Calculated properties

We ran PBE+D3(BJ) on 3R-tungsten disulphide [R3m, No. 160] and found that its total (electronic + ionic) dielectric constant is 11.8.
When LaBO3 (lanthanum orthoborate) [Pnma, No. 62] is calculated with HSE06, the computed direct band gap is 6.77 eV.
We ran r2SCAN on orthorhombic Y-123 and found that its square root of the Fermi-surface average of v_F² is 3.74 10⁵ m/s.
When LaIrGa [P4/nmm, No. 129] is calculated with r2SCAN, the volumetric mass density is 9.82 g/cm^3, the energy above the convex hull of competing phases is 53 meV per atom, the cohesive energy per atom is 5.43 eV atom⁻¹ and the density of states at the Fermi level is 0.74 per eV per atom.